First-principles data

zirconium triselenide, atomically thin sheet; r2SCAN; ionization energy: 5.67 eV
Sr-Ir-Ga compound Sr₂IrGa [R3m, No. 160]; r2SCAN+rVV10; E_form: -0.47 eV/atom
scandium titanium antimonide (ScTiSb) [P4/nmm, No. 129]; r2SCAN+rVV10; calculated E_gap: 0.00 eV
La-Ni-Zn compound La₂Ni₅Zn₅ [Pmmm, No. 47]; r2SCAN; average volume per atom: 15.7 Å^3/atom
Fr2TiF5 [Pmmm]; r2SCAN+U; energy above the ground-state hull: 0.0 meV atom⁻¹; density: 5.16 g/cm3; SOC-corrected formation energy: -3.377 eV/atom
thallium rhodium fluoride (Tl₂RhF₈) [C2/m, No. 12]; r2SCAN; wavelength at the reflectance minimum: 410 nm; reflectivity at the dip: 3 %
P21/c MoO2(10-1) on Pnnm RuAs2(010); r2SCAN+rVV10 with HSE06 band edges (remark: this method failed a lab check: a barrier's change between two metals on one substrate); n-SBH: -0.02 eV; p-SBH: 1.02 eV
Sc-Ta-Ru compound ScTa₅Ru₆ [Cmmm, No. 65]; r2SCAN; resistivity–mean free path product along the worst axis: 13.3 ×10⁻¹⁶ Ω m²; spin polarisation of the current: 16 %
beta-trisilicon tetranitride, C_N–Hf_Si pair; r2SCAN; binding energy E_b ((C_N–Hf_Si)• formed from C_N• + Hf_Si×, > 0 is attractive): -0.42 eV; binding energy E_b ((C_N–Hf_Si)× formed from C_N× + Hf_Si×, > 0 is attractive): -0.56 eV; binding energy E_b ((C_N–Hf_Si)′ formed from C_N′ + Hf_Si×, > 0 is attractive): -0.27 eV
niobium(II) sulfide [P-6m2, No. 187]; PET-OMat-S (machine-learned potential); energy relative to the NiAs-type phase: 7.78 meV atom⁻¹
Rh-Zn compound Rh₃Zn₈ [C2/m, No. 12]; r2SCAN; C11: 201 GPa; C12: 136 GPa; C13: 109 GPa; C22: 176 GPa; C23: 147 GPa; C33: 195 GPa
manganese hafnium fluoride (Mn₂HfF₈) [C2/m, No. 12]; r2SCAN+U shifted to the HSE06 gap; RI (long-wavelength limit): 1.53; high-frequency dielectric constant: 2.33; RI at 589 nm: 1.54; Δn(λ → ∞): 0.021; birefringence at 589 nm: 0.022; ν_d: 73
orthorhombic barium metatitanate, V_Ba center; HSE06 (remark: By its imaginary polar vibration the perfect crystal would distort at 0 K, and these numbers are for the undistorted form); (+2/+1) CTL above the VBM: 0.90 eV; (+2/+1) CTL below the CBM: 3.02 eV
Tm-Ni-Ga compound Tm₆Ni₂Ga [Immm, No. 71], (101) surface plane, top layer Ga, then TmNi; r2SCAN; electron work function: 3.93 eV
titanium(III) phosphide [P6₃/mmc, No. 194], spin-orbit: if heavy; r2SCAN; r2SCAN resistivity of a square wire of width 8 nm at room temperature, including any spin-orbit correction: 43.5 μΩ-cm; electron–phonon resistivity ρ_e-ph at room temperature times mass density: 119.2 μΩ cm g/cm³
Sc2Ru5GaSi2 [P4/mbm], dilute P solute; r2SCAN (remark: it replaces Si); solution enthalpy at the solid solubility limit: 0.11 eV; solute relaxation volume: -1.4 Å³ per solute atom
Ti-Nb-Mn compound TiNb₂Mn₃ [P4/mmm, No. 123]; r2SCAN; local magnetic moment on Ti: -0.29 μ_B; local magnetic moment on Nb: -0.20 μ_B
Pt-Au-Bi compound Pt₂AuBi₄ [Fd-3m, No. 227]; r2SCAN+rVV10; imaginary part of the interband dielectric function at 3 eV: 13; imaginary part of the interband dielectric function at 5 eV: 6.0
monostrontium ruthenate [C2/m, No. 12], at a temperature of 300 K; r2SCAN; heat-carrier mean free path (median): 36 nm; κ-weighted median phonon speed: 3.3 km s⁻¹; median relaxation time of heat-carrying phonons: 10 ps
HfSiO4 [Cmmm]; WC; calculated direct band gap: 1.669 eV
TlWAsO6 [Ima2]; r2SCAN; n-type DOS effective mass: 1.3 m0; N_C (300 K): 3.8e+19 cm^-3; gap to the next-higher conduction band: 0.87 eV; m_h*: 3.4 m0; valence band DOS mass: 7.2 m0; N_v at room temperature: 4.9e+20 cm^-3
Ba₂IP [R-3m, No. 166]; r2SCAN+rVV10; basal-plane hole effective mass: 5.3 m0; c-axis hole effective mass: 11 m0
L10 IrTa; optB88-vdW; E_form: -0.62 eV/atom
rubidium thallium tungsten sulfide (RbTlWS₄) [P2₁/m, No. 11]; r2SCAN+rVV10 shifted to the HSE06 gap; RI (long-wavelength limit): 2.34; high-frequency dielectric constant: 5.48; RI at 589 nm: 2.54; Δn(λ → ∞): 0.040; birefringence at 589 nm: 0.067; ν_d: 7.7
Cu₂Hg₂In₂S₃Te₃ [P1, No. 1]; r2SCAN; maximum phonon frequency at Γ (simulation cell): 285.2 cm-1; CuHgInTe₃–CuHgInS₃ mixing energy (Cm endmembers as reference): 26.45 meV atom⁻¹
As₂Ga₄PSb [R3m, No. 160]; GFN1-xTB (tight binding); average volume per atom: 24.8 Å^3/atom
BiO₆SbSr₂ [Pn-3, No. 201]; r2SCAN; average volume per atom: 14.9 Å^3/atom
NbOFBr2 [C2]; HSE06+D3(BJ); E_form: -2.04 eV/atom
barium magnesium cobalt fluoride (BaMgCoF₆) [C2/c, No. 15], (111) surface plane, top layer F, then F and Co, from the bulk band edges; HSE06; surface electron affinity: 1.50 eV
Ca-Ir-Cu compound Ca₂IrCu₃ [R-3m, No. 166]; r2SCAN; shear modulus G: 41.5 GPa; elastic modulus (E): 109 GPa; negative ratio of transverse to axial strain: 0.32; density: 7.65 g/cm3; bulk modulus under hydrostatic loading: 99.2 GPa; universal elastic anisotropy (A_U): 0.32
AlBPSb [Pm, No. 6], -3% biaxial strain parallel to (001), zero out-of-plane strain; r2SCAN (remark: doubtful: the k-mesh, or the interpolation on it, may be too coarse); near-Fermi-level density of states (DOS, window half-width ≈ 0.2 eV): 0.139 states/eV per atom
barium chromium selenide (Ba₂CrSe₄) [Pnma, No. 62]; r2SCAN+rVV10 shifted to the HSE06 gap; calculated excess of the optical onset over the energy gap: 0.22 eV; direct absorption edge (α = 10 μm⁻¹): 1.41 eV; α at 589 nm (direct transitions only): 15 per μm; η_max of an ideal 0.5 μm thick solar cell (direct transitions only): 28.1 %